Cl2 H1 Na3 (P-3m1, no. 164) / r2SCAN / cell volume V (6 atoms) 118.3 Å³
Al2 Ga3 P6 Sc1 (C222, no. 21) / PET-OMAD-S (machine-learned potential) / unit cell volume (24 atoms) 507.7 Å³
Br2 F4 Pt1 Rb2 (I4/mmm, no. 139) / r2SCAN / cell volume (18 atoms) 400.5 Å³
Hg1 Sn8 Zn3 (Pm-3m, no. 221) / vdW-DF3-opt1 / unit cell volume 305.6 Å³ / number of formula units Z 1
CuBr (Pm-3m) / r2SCAN+D4 / unit cell volume 37.58 Å³ / number of atoms in the cell 2
Sc3Sn4B (P-1) / r2SCAN / cell volume (64 atoms) 1348 Å³ / volume per atom 21.07 Å³
CdSe (R3m) / LDA / unit cell volume (hexagonal axes) 826.4 Å³ / number of formula units Z 15 / volume per atom 27.55 Å³
Cr1 Na1 O6 V1 (C2, no. 5) / r2SCAN / cell volume (36 atoms) 560.9 Å³ / volume per atom 15.58 Å³
As3 B1 Ga3 N1 (Amm2, no. 38) / HSE06 / volume of the unit cell (Z = 2) 276.8 Å³
B1 La1 O3 (P212121, no. 19) / PBE / unit cell volume 237.2 Å³ / number of atoms in the cell 20 / volume per atom 11.86 Å³
Hf1 Mg1 Pd2 Sb2 (I-42d, no. 122) / r2SCAN / unit cell volume (Z = 4) 505.4 Å³
C3 Cr2 Nb2 (C2/m, no. 12) / r2SCAN / unit cell volume (14 atoms) 155.7 Å³
Na1 Rb1 Te2 Zn1 (Cccm, no. 66) / r2SCAN+rVV10 / cell volume 661.2 Å³ / number of atoms in the cell 20
Pd2Ga2Al (P-3m1) / r2SCAN / conventional cell volume (Z = 1) 80.08 Å³ / volume per atom 16.02 Å³
Al1 In1 S3 (Cm, no. 8) / PET-OMAD-S (machine-learned potential) / unit cell volume 413.9 Å³ / number of atoms in the cell 20 / volume per atom 20.70 Å³
Cl3 Co1 Cu1 (Cmc21, no. 36) / rev-vdW-DF2 / cell volume 418.0 Å³ / number of atoms in the cell 20
Tl2Se5 (C2/m) / r2SCAN+rVV10 / volume of the conventional unit cell (14 atoms) 386.3 Å³
Mg4 Se5 Te3 Zn4 (P1, no. 1) / HSE06 / cell volume V 432.0 Å³ / number of formula units Z 1 / volume per atom 27.00 Å³
C2 Ir2 Zr3 (R-3m, no. 166) / r2SCAN / cell volume V (hexagonal axes) 315.8 Å³ / number of formula units Z 3
Co5 Zr1 (Cmmm, no. 65) / PBEsol / unit cell volume 142.2 Å³ / number of formula units Z 2
O5 Sc2 Sr3 Te1 (P4/mmm, no. 123) / MACE-MPA-0 (machine-learned potential) / volume of the conventional unit cell (Z = 1) 194.3 Å³
Br4 Cu2 Fe1 (I-42m, no. 121) / r2SCAN+U+rVV10 / unit cell volume (14 atoms) 349.2 Å³
Cs1 Nb1 S2 (P-6m2, no. 187) / PET-OMat-S (machine-learned potential) / unit cell volume (4 atoms) 91.91 Å³
Ga1 Ge1 K1 O4 (I-4, no. 82) / r2SCAN / cell volume V 225.5 Å³ / number of atoms in the cell 14
Ta2WCN2 (Amm2) / PBEsol / volume of the conventional unit cell 126.3 Å³ / number of formula units Z 2 / volume per atom 10.53 Å³
Ge1 Nb1 Sc1 (I4/mmm, no. 139) / r2SCAN / cell volume 226.3 Å³ / number of atoms in the cell 12
Co3 Cu5 (P4/nmm, no. 129) / r2SCAN / conventional cell volume 179.5 Å³ / number of atoms in the cell 16
As2 Ga2 In2 P1 Sb1 (P2, no. 3) / PBEsol / volume of the unit cell 208.8 Å³ / number of formula units Z 1
Br1 Cu1 Lu1 N1 (P3m1, no. 156) / PET-OMat-S (machine-learned potential) / unit cell volume 74.46 Å³ / number of atoms in the cell 4 / volume per atom 18.62 Å³
O3-NaCoO2 / PBEsol / conventional cell volume (hexagonal axes, 12 atoms) 111.1 Å³
Be3Sn (P-6m2) / PBEsol / conventional cell volume (4 atoms) 56.32 Å³
Au1 Ge1 Lu1 (P63mc, no. 186) / PBEsol / volume of the unit cell 116.7 Å³ / number of atoms in the cell 6 / volume per atom 19.46 Å³